Simulation summary

ScHfSi4 [Amm2] | r2SCAN | D(E_F): 0.25 per eV per atom
Sr5Nb3O13 [P63/m] | r2SCAN | heat of formation: -3.04 eV per atom
RuFeIr3, (001) film, about 10 Å thick (on the ordered crystal's own axes) | r2SCAN (remark: doubtful) | average DOS within approximately ±0.2 eV of the Fermi level: 0.930 states/eV per atom | spin polarization around the Fermi energy: -5.19 % | largest atomic spin magnetic moment: 3.040 Bohr magnetons
NpCl2F5 [P-1] | r2SCAN+rVV10 | avg. Bader charge (Np): 3.03 e | avg. Bader charge (Cl): 0.02 e | avg. Bader charge (F): -0.61 e
GaAlO3 [Pna21], at T = 600 K | r2SCAN | κ_lat: 2.7 W/(m·K) | lattice thermal conductivity without isotope scattering: 2.7 W/(m·K) | lattice thermal conductivity κ_L for 100 nm grains: 2.5 W/(m·K) | lattice component of thermal diffusivity: 0.70 mm²/s | volumetric heat capacity at constant volume: 3.87 MJ/(m³ K) | heat-capacity-weighted anharmonic linewidth (% of frequency): 3.8
HfO2 [Pca21], F on O's site next to Si on Hf's site | PBE0 (remark: some electrons of F_O–Si_Hf(-2) may be the host's own; some electrons of F_O–Si_Hf(-3) may be the host's own) | charge-state transition level (2-/3-) referenced to the VBM: 6.02 eV
CuAl [Pm-3m] | PET-OMat-S (machine-learned potential) (remark: without LO-TO splitting) | top zone-centre optical mode: 247 1/cm
Pm-3m Sc3InN(110) on I-42m Cu2HgGeS4(110) | r2SCAN+rVV10 with HSE06 band edges (remark: this method failed a lab check: a barrier's change between two metals on one substrate) | φ_Bn: 0.58 eV | φ_Bp: 0.51 eV
Ca6PtAg [Amm2], uniaxially strained by +1.5% along [010] | PBEsol (remark: without LO-TO splitting) | top zone-centre optical mode: 197 1/cm
Ni3Pt4Si [I4/mmm] | r2SCAN | ρ_calc: 15.5 g cm⁻³
BaPd2F8 [C2/m] | r2SCAN | magnetic moment: 0.00 μB/atom
Cu7Cd [Fm-3m], under 5 GPa | LAK | average DOS within approximately ±0.2 eV of the Fermi level: 0.291 states/eV per atom